DFT results

Compound, Space group, Theory, Result
Al4TiO8, "C2/m, no. 12", HSE, unit cell volume 263.4 Å³; number of atoms in the cell 26; volume per atom 10.13 Å³
Rh2SbTe2, "C2/m, no. 12", r2SCAN+rVV10, unit cell volume 437.2 Å³; number of formula units Z 4
Zr2Si, "I4/mcm, no. 140", PET-MAD-S 1.6 (machine-learned potential), conventional cell volume (Z = 4) 235.0 Å³
Rb2In2As2O, C2/m, MACE-MPA-0 (machine-learned potential), cell volume 393.8 Å³; number of atoms in the cell 14
GeTiO4, "Cmmm, no. 65", DFT-LDA, volume of the unit cell 116.5 Å³; number of formula units Z 2
Mg2ZnV2O8, I-4, HSE, unit-cell volume 892.3 Å³; number of atoms in the cell 78
NbMoCN, "R3m, no. 160", HSE, conventional cell volume (hexagonal axes) 127.0 Å³; number of formula units Z 3
Hg15Cd16RuO16Se16, "P1, no. 1", r²SCAN, unit cell volume (64 atoms) 1371 Å³
TiIrAl2, I-4m2, GGA-PBE, unit-cell volume (Z = 2) 119.4 Å³
HfBi, "P4/nmm, no. 129", r2SCAN+rVV10, unit cell volume (4 atoms) 104.4 Å³; volume per atom 26.10 Å³
Re4BC, "P-6m2, no. 187", r²SCAN, unit cell volume 70.38 Å³; number of formula units Z 1
TiMoRu2, "P4/mmm, no. 123", GGA-PBEsol, cell volume V 57.02 Å³; number of atoms in the cell 4
CsCr3O8, "Pnma, no. 62", r2SCAN+U, unit cell volume 742.1 Å³; number of atoms in the cell 48
Zr4Pd3CuSn4, "P-43m, no. 215", r²SCAN, unit cell volume (12 atoms) 252.8 Å³; volume per atom 21.07 Å³
pyrochlore Ca2Ru2O7, -, r²SCAN, unit-cell volume (Z = 8) 1060 Å³
Tl2PrAg3Te4, "Pnma, no. 62", r2SCAN+rVV10, unit-cell volume 1172 Å³; number of formula units Z 4